DFT results

Crystal; Symmetry; System; Method; Remark; Result
Ba2Cu2HfSe5; No. 12; -; r2SCAN+SOC; The undoped crystal's own electrons and holes change the coefficient by 10 μV/K or more up to 10¹⁸ per cm³ at 300 K, up to 10¹⁹ at 600 K and up to 10²⁰ at 900 K, and the second set's often at heavier doping and lower temperature too. Those values, of which some even have their sign reversed, hang on the gap, and on giving electrons and holes the same relaxation time. r2SCAN usually makes a gap too narrow. HSE06 gives these bands a gap of 0.67 eV; "undoped carriers of each sign (300 K) 2.7e+17 per cm³; undoped carriers of each sign (600 K) 6.7e+18 per cm³; undoped carriers of each sign (900 K) 2.9e+19 per cm³"
Na3Tl3OsO8; No. 12; -; r2SCAN; -; sizes of spin moments (with spin-orbit coupling, Os) 0.88 μB
V2MoSe6; No. 63; -; r2SCAN+rVV10; -; energy of formation -0.77 eV/atom
Na3Sr2PdO6; No. 12; -; r2SCAN; -; net moment 0.08 μB/atom
SrAg2GeSe4; No. 23; -; r2SCAN+SOC; The undoped crystal's own electrons and holes change the coefficient by 10 μV/K or more up to 10¹⁹ per cm³ at 600 K and up to 10¹⁹ at 900 K, and the second set's often at heavier doping and lower temperature too. Those values hang on the gap, and on giving electrons and holes the same relaxation time. r2SCAN usually makes a gap too narrow. HSE06 gives these bands a gap of 0.73 eV; "undoped Seebeck coefficient (300 K) 22 μV/K; undoped Seebeck coefficient (600 K) -5 μV/K; undoped Seebeck coefficient (900 K) -6 μV/K"
In2Ga2Se3Te; No. 8; ε_biax = +2% in the (100) plane; r2SCAN+D3(BJ); -; "lattice constant a 16.54 Å; lattice constant b 4.056 Å; lattice constant c 7.040 Å; density 5.213 g/cm³; mean distance to the nearest neighbour 2.555 Å; shortest distance from Ga to its first shell of neighbours 2.470 Å"
La2YCu2Al7; No. 166; -; r2SCAN; -; "colour CIELAB (L*) 83; colour CIELAB (a*) 0.00; colour CIELAB (b*) 0.00; colour CIELAB (C*) 0.00"
cubic ZnSe2(110)/monoclinic As2Se3(010) junction; -; -; r2SCAN+rVV10; -; "work of separation 0.345 J/m²; shortest distance across 3.09 Å; interface dipole 0.295 eV"
LaPTe; No. 62; -; r2SCAN+rVV10 shifted to the HSE06 gap; -; "refractive index at 589 nm (along a) 3.74; refractive index at 589 nm (along b) 3.81; refractive index at 589 nm (along c) 3.50"
LaAuGe; No. 186; -; r2SCAN; -; "mean Bader basin volume (La) 22.1 Å³; mean Bader basin volume (Au) 26.5 Å³; mean Bader basin volume (Ge) 23.1 Å³"
LiCaBi; No. 62; -; r2SCAN+rVV10; -; "highest mode slope 15.1 cm-1/GPa; highest mode Gruneisen parameter 1.47; least Gruneisen parameter of modes from 50 cm-1 0.7; bulk modulus 34 GPa"
La4InSb2; I-42d; -; r2SCAN+rVV10; -; "field gradient Vzz (La) -6.13 ×10²¹ V/m²; field gradient's asymmetry (La) 0.29; quadrupole coupling size (La) 30.5 MHz; highest NQR line (La) 6.48 MHz; field gradient Vzz (In) -0.18 ×10²¹ V/m²; field gradient's asymmetry (In) 0.00"
RbCaBiI6; No. 149; -; r2SCAN+rVV10 shifted to the HSE06 gap; -; "onset of direct absorption at 1 per μm 3.59 eV; computed onset above band gap 0.02 eV; onset of direct absorption at 10 per μm 3.74 eV; direct absorption at 589 nm 0.00 per μm; efficiency of an ideal solar cell 0.5 μm thick by direct absorption 0.9 %"
PbHg2O4; No. 12; -; r2SCAN; -; "hole mass (at 20° from [10−1]) 1.1 m_e; hole mass (along b) 2.0 m_e; hole mass (at 26° from [101]) 4.0 m_e"
Ru2IrGa3; No. 123; -; r2SCAN; -; "field gradient Vzz (Ru) 0.90 ×10²¹ V/m²; field gradient's asymmetry (Ru) 0.00; quadrupole coupling size (Ru) 10.0 MHz; highest NQR line (Ru) 3.00 MHz"
In6WO12; R-3; +2.4% uniaxial strain along [0001]; PBEsol; -; mean electron mass 0.23 m_e